Within vdW-DF2, ordered MgIn₄.₅Ga₀.₅ (P4/mmm) is found to have a near-Fermi-level density of states (DOS, window half-width ≈ 0.4 eV) of 0.476 states/eV per atom.

TiSnPtSe₆ (P312) (external pressure of 6 GPa) was studied in SCAN+rVV10, where its V/N equals 21 Å³/atom.

InCrF₃ (P1̄) was studied in r2SCAN+U+rVV10, where its elastic modulus c44 equals 28.0 GPa, its elastic modulus c55 equals 14.1 GPa, its elastic modulus c66 equals 9.2 GPa, its elastic modulus c14 equals -0.8 GPa, its elastic modulus c15 equals 8.6 GPa and its elastic modulus c16 equals 1.5 GPa.

ordered Ba₀.₅Ca₀.₅PtAs (P3̄m1) was studied in r²SCAN, where its As 4p PDOS per atom integrated over occupied states equals 4.1 and its arsenic 4p band centre (filled states only, Fermi level at zero) equals -3.15 eV.

amorphous BN:H (74 at.% B, 8 at.% N and 18 at.% H, 2.446 g/cm3) was studied in r2SCAN+rVV10 (remark: a learned potential made the glass; the glass is under strong stress), where its isotropic pressure equals 14.3 GPa.

FrCr3Se3 (P63/m) was studied in r²SCAN, where its E above hull equals 0.0 meV per atom, its density equals 5.43 g/cm^3 and its formation energy with SOC equals -0.857 eV per atom.

CaMg₂Br₆ (C2/m) was studied in r2SCAN + SOC, where its spin-splitting energy ΔE (VB) equals 0.00 meV, its valence-band linear Rashba/Dresselhaus spin-splitting coefficient equals 0.00 eV Å, its spin splitting Δ_CB equals 0.00 meV and its k-linear conduction-band spin-splitting coefficient equals 0.00 eV Å.

BaRuO₄Br (C2/m) was studied in HSE06, where its theoretical smallest direct gap equals 0.93 eV.

Na₂Fe₂OSe₂ (I4/mmm) was studied in CHGNet 0.3.0 (machine-learned potential) (remark: without LO-TO splitting), where its highest-frequency Γ mode without LO–TO splitting equals 393 cm-1.

amorphous Al₂₆.₆La₁₂Si₂.₉O₄₈N₁₀.₅ was studied in r²SCAN (remark: a learned potential made the glass), where its static dielectric constant equals 14.129.

Within HSE12, ordered In₀.₅Ga₀.₅P₀.₇₅As₀.₂₅ (Pm) is found to have a theoretical largest E_g near the Fermi energy of 1.529 eV and a theoretical occupied-unoccupied gap of 1.529 eV.

Within LDA, Cs₂KMoBr₃F₃ (Fmm2) (remark: doubtful: it includes the strain energy of another functional's geometry) is found to have an energy of mixing ΔE_mix (reference states: Cs₂KMoBr₆ and Cs₂KMoF₆, both in space group Fm3̄m) of 59.42 meV per atom.

Within r²SCAN, La3CoSn7 (Amm2) is found to have an imaginary part of the interband dielectric function at 0.5 eV of 64, an imaginary part of the interband dielectric function at 0.75 eV of 43, an imaginary part of the interband dielectric function at 1 eV of 36, an imaginary part of the interband dielectric function at 1.25 eV of 33, an imaginary part of the interband dielectric function at 1.5 eV of 30 and an imaginary part of the interband dielectric function at 2 eV of 24.

Within r²SCAN, Sc₆Sb₅Se (C2/m) is found to have a g(E_F) of 0.23 per eV per atom.

Mn3Pd3Au2 (Cmmm) was studied in r2SCAN + SOC, where its orbital moment per Au atom (M ∥ c) equals 0.010 μB and its Au orbital moment for magnetization along the b axis equals 0.015 μB.

Within r2SCAN+rVV10 with HSE06 band edges, defect chalcopyrite zinc gallium telluride is found to have a p-type pinning energy E_pin(p) − E_VBM of 0.33 eV and an n-type doping limit below the CBM of 0.56 eV.

Within PET-MAD-S 1.6 (machine-learned potential), La₄Sc (R3̄m) is found to have a V/N of 34 Å³/atom.

Within r2SCAN with HSE06 band edges, a nickel atom occupying a copper lattice site in wurtz-stannite Cu₂HgSiS₄ (in the growth regime where the defect forms most readily) is found to have a defect formation energy with E_F halfway between the VBM and CBM of 0.61 eV.

TiSi₂ (001) [Cmcm] on top of CaTa₄O₁₁ (112̄2) [P6₃22] was studied in r2SCAN+rVV10 with HSE06 band edges (remark: this method failed a lab check: a barrier's change between two metals on one substrate), where its n-type Schottky barrier height equals 0.768 eV and its p-type Schottky barrier height equals 4.18 eV.

Within r²SCAN, Ti2Ge (P4/nmm) is found to have an elastic modulus c11 of 158 GPa, an elastic modulus c12 of 130 GPa, an elastic modulus c13 of 77.5 GPa, an elastic modulus c33 of 296 GPa, an elastic modulus c44 of 73.0 GPa and an elastic modulus c66 of 117 GPa.

Ti₃SnN (Cmcm) was studied in r²SCAN, where its heat of formation equals -1.1 eV per atom.

Within r²SCAN, MnNiAl₂ (P4/mmm) is found to have a CIE L* of 72, a CIE 1976 a* coordinate of -2, a b* value of -5 and a CIELAB chroma C* of 5.

Within HSE06 + SOC, electrons in AgAlSiSe4 (I-4) is found to have a max. power factor/τ (T = 300 K) of 7.7 ×10¹⁰ W/(m K² s), a max. power factor/τ (T = 600 K) of 26 ×10¹⁰ W/(m K² s) and a max. power factor/τ (T = 900 K) of 46 ×10¹⁰ W/(m K² s).

Within HSE06, pentatungsten trisilicide (I4/mcm) is found to have a theoretical band gap E_g of 0.0 eV. When W5Si3 (I4/mcm) is measured, the band gap is 0 eV (a metal, no gap).

LaIr₄In₆ (I4̄2m) was studied in r²SCAN, where its g(E_F) equals 0.58 per eV per atom.

Cadmium at an interstitial site in Mg₂ZnSeS₂ (Cmc2₁) was studied in the study of a defect in DD-RSH-CAM (with r2SCAN's lattice and size correction), where its depth of the defect donor level below the conduction band edge (DD-RSH-CAM functional) equals 1.38 eV and its DD-RSH-CAM depth of the defect's deepest level from the nearer band edge equals 1.65 eV.

Within r²SCAN, CaMnCoP2 (I-4m2) is found to have a Mn 3d PDOS per atom integrated over occupied states of 5.8, a manganese 3d band centre (filled states only, Fermi level at zero) of -3.24 eV, a Co 3d PDOS per atom integrated over occupied states of 7.9, a cobalt 3d band centre (filled states only, Fermi level at zero) of -2.47 eV, a P 3p PDOS per atom integrated over occupied states of 4.1 and a phosphorus 3p band centre (filled states only, Fermi level at zero) of -4.37 eV.

A (001)-oriented surface of Be₃SiP₂Se₂ (P4̄m2) was studied in r²SCAN, where its surface energy equals 1.0 J m⁻².

Ta₂Nb₅Al (I4/mmm) was studied in r²SCAN, where its hyperbolic bandwidth equals 0.00 eV and its average interband dielectric loss factor ε″ over the 800–2500 nm band equals 61.

AuGa5Te8 (C2) was studied in r2SCAN+rVV10, where its heat of formation equals -0.3 eV per atom.

RbMgInBr6 (P312) was studied in PBEsol+D3(BJ) (remark: doubtful), where its hole effective mass m_h* harmonically averaged over directions equals 1.520 m0.

TaNbNiP (P21/m) was studied in r²SCAN, where its bulk modulus equals 237 GPa.